Crystal	Space group	System	experiment	Theory	Result
orthorhombic BaPtIn<sub>2</sub>	Cmcm, orthorhombic	-	-	r2SCAN	mass per unit volume 8.61 g/cm^3; decomposition energy (negative if stable) -21 meV per atom; cohesive energy per atom 3.91 eV/atom; N(E<sub>F</sub>) 0.41 per eV per atom
orthorhombic BaAu<sub>2</sub>Se<sub>2</sub>	Pnma, orthorhombic	-	-	r2SCAN+rVV10	mass per unit volume 7.94 g/cm^3; cohesive energy per atom 4.02 eV/atom
trigonal K<sub>2</sub>BaGe<sub>4</sub>	P3m1, trigonal	-	-	r2SCAN	mass per unit volume 2.62 g/cm^3; cohesive energy per atom 3.00 eV/atom
β-CdC<sub>2</sub>O<sub>4</sub>	-	-	-	r2SCAN+rVV10	mass per unit volume 4.16 g/cm^3; decomposition energy (negative if stable) 88 meV per atom; cohesive energy per atom 5.33 eV/atom
orthorhombic CaHfO<sub>3</sub>	Imma, orthorhombic	-	-	r2SCAN	mass per unit volume 6.88 g/cm^3; decomposition energy (negative if stable) 25 meV per atom; cohesive energy per atom 7.02 eV/atom
Ir5Zn2SiB2	P4/mbm	-	-	r2SCAN	mass per unit volume 15.30 g/cm^3; decomposition energy (negative if stable) 18 meV per atom; cohesive energy per atom 5.96 eV/atom; N(E<sub>F</sub>) 0.12 per eV per atom
Ba2ZrTiS6	I4/m	-	-	r2SCAN+rVV10	mass per unit volume 4.30 g/cm^3; cohesive energy per atom 5.43 eV/atom
tetragonal Cu<sub>2</sub>Zn<sub>2</sub>Ga<sub>3</sub>P<sub>5</sub>	I-4m2, tetragonal	-	-	r2SCAN	mass per unit volume 4.85 g/cm^3; decomposition energy (negative if stable) 133 meV per atom; cohesive energy per atom 3.25 eV/atom
trigonal CsSnIO<sub>6</sub>	P312, trigonal	-	-	r2SCAN+rVV10	mass per unit volume 4.84 g/cm^3; decomposition energy (negative if stable) 58 meV per atom; cohesive energy per atom 3.74 eV/atom
triclinic TiSiTe<sub>3</sub>	P-1, triclinic	-	-	r2SCAN	mass per unit volume 5.08 g/cm^3; cohesive energy per atom 3.74 eV/atom
roquesite (CuInS<sub>2</sub>)	-	-	density 4.75 g/cm³ (chalcopyrite)	r2SCAN+rVV10	mass per unit volume 4.81 g/cm^3; decomposition energy (negative if stable) -33 meV per atom; cohesive energy per atom 3.87 eV/atom
LiMn2VS4	I-42m	-	-	PBE	mass per unit volume 3.01 g/cm^3; decomposition energy (negative if stable) 109 meV per atom; cohesive energy per atom 4.17 eV/atom
orthorhombic BaAuInBi	Cmcm, orthorhombic	-	-	r2SCAN+rVV10	mass per unit volume 8.98 g/cm^3; decomposition energy (negative if stable) 41 meV per atom; cohesive energy per atom 3.51 eV/atom; N(E<sub>F</sub>) 0.41 per eV per atom
double perovskite Bi<sub>2</sub>FeCrO<sub>6</sub>	-	-	-	r2SCAN	mass per unit volume 8.46 g/cm^3; decomposition energy (negative if stable) 24 meV per atom; cohesive energy per atom 4.62 eV/atom
tetragonal Sr<sub>5</sub>HgGe<sub>2</sub>	I4/mcm, tetragonal	without spin polarization	-	r2SCAN	mass per unit volume 4.69 g/cm^3; cohesive energy per atom 2.73 eV/atom; N(E<sub>F</sub>) 0.722 per eV per atom
triclinic Mg<sub>4</sub>Se<sub>3</sub>S<sub>5</sub>	P1, triclinic	-	-	r2SCAN	mass per unit volume 3.099 g/cm^3; average nearest-neighbor distance 2.329 Å; lattice parameter a 4.021 Å; lattice parameter b 7.003 Å; length of lattice vector c 9.695 Å; mean Mg-site bond distance (CN = 8) 2.977 Å
monoclinic Ba<sub>2</sub>SiS<sub>4</sub>	P2<sub>1</sub>/m, monoclinic	-	Ba2SiS4 (orthorhombic, Pnma): density 3.93 g/cm³ (X-ray density)	PBE	mass per unit volume 3.52 g/cm^3; cohesive energy per atom 4.58 eV/atom
tetragonal PbS	I4mm, tetragonal	-	PbS (Fm-3m): cohesive energy 570 kJ/mol (heats of formation); PbS (cubic, Fm-3m): density 7.61 g/cm³	PBE	mass per unit volume 6.42 g/cm^3; cohesive energy per atom 3.36 eV/atom
orthorhombic CsMoSe<sub>2</sub>	Immm, orthorhombic	-	-	r2SCAN	mass per unit volume 4.74 g/cm^3; decomposition energy (negative if stable) 156 meV per atom; cohesive energy per atom 3.68 eV/atom; N(E<sub>F</sub>) 0.38 per eV per atom
hexagonal LiIr<sub>3</sub>	P-6m2, hexagonal	-	-	PBE	mass per unit volume 17.00 g/cm^3; cohesive energy per atom 5.92 eV/atom; N(E<sub>F</sub>) 1.09 per eV per atom
BaN2	Immm	-	-	r2SCAN	mass per unit volume 4.54 g/cm^3; decomposition energy (negative if stable) 128 meV per atom; cohesive energy per atom 4.41 eV/atom
K2NiF4	I4/mmm	-	-	r2SCAN	mass per unit volume 3.39 g/cm^3; decomposition energy (negative if stable) -7 meV per atom; cohesive energy per atom 4.15 eV/atom
orthorhombic YThB<sub>8</sub>	Cmmm, orthorhombic	-	-	r2SCAN	mass per unit volume 6.43 g/cm^3; decomposition energy (negative if stable) 5 meV per atom; cohesive energy per atom 6.61 eV/atom; N(E<sub>F</sub>) 0.17 per eV per atom
Hf3TiC2Cl4	P3m1	-	-	r2SCAN+rVV10	mass per unit volume 7.25 g/cm^3; decomposition energy (negative if stable) 7 meV per atom; cohesive energy per atom 6.27 eV/atom; N(E<sub>F</sub>) 0.25 per eV per atom